Simulation summary

We ran r2SCAN+rVV10 on C6H8N4O2 [P21/c] and found that its formation energy from the elements is -0.30 eV atom⁻¹. When intermetallic MoCoNi3 [Cm, #8] is calculated with r2SCAN with spin–orbit coupling, the spin magnetization is 0.44 T. We ran r²SCAN on the rubidium platinum neptunium oxide Rb2PtNp3O12 [R-3m, #166] and found that its electron effective mass m* is 2.10 m_0. We ran r2SCAN+rVV10 on Rb3OI [P63/mmc] and found that its electron DOS mass mde is 0.34 m_0, its effective density of states at the conduction band edge at 300 K is 5e+18 per cm³, its energy separation between the two lowest conduction bands is 0.43 eV, its effective mass of holes is 6.2 m_0, its effective hole mass for density of states calculations is 4.6 m_0 and its effective valence band density of states (300 K) is 2.5e+20 per cm³. We ran r²SCAN on CdSr2O2Cl2 [C2/m, #12] and found that its energy above the convex hull is 25 meV atom⁻¹, its cohesive energy (E_coh) is 4.29 eV atom⁻¹ and its calculated density is 4.27 g cm⁻³. We ran GGA-PBEsol on intermetallic TaNbNi [P4/nmm, #129] and found that its theoretical electronic band gap is 0.00 eV. We ran r²SCAN on intermetallic Sc4Pt2Au [R-3m, #166] and found that its DOS(EF) is 0.67 per eV per atom. When a crystalline TaAlC2 gate on a-HfSiO4, interfacial oxygen 7 nm⁻² is calculated with r2SCAN with HSE06 band edges (remark: a learned potential made the glass; doubtful), the Schottky barrier Φp is 4.41 eV. We ran r²SCAN on the vanadium chromium germanide V6CrGe [Amm2, #38] and found that its average volume of vanadium atoms by Bader partitioning is 12.0 Å3, its average volume of chromium atoms by Bader partitioning is 14.1 Å3 and its average volume of germanium atoms by Bader partitioning is 17.9 Å3. When the calcium copper tin nitride Ca2CuSnN [P4/mmm, #123] is calculated with GGA-PBEsol, the lowest zone-centre optic mode frequency (negative when imaginary) is 30.62 1/cm. We ran TM on B4PAsSb2 [I-42m, #121] ((001) biaxial strain, ε = +1.5%) and found that its E_strained − E_unstrained is 5.305 meV atom⁻¹ and its average in-plane normal stress (+ tensile, − compressive) is 3.763 GPa. We ran r2SCAN+rVV10 with HSE06 band edges on cubic SrTiO3(100) contacted by bcc Nb(110) (remark: this method failed a lab check: a barrier's change between two metals on one substrate) and found that its Schottky barrier Φn is 0.21 eV and its Schottky barrier Φp is 3.12 eV.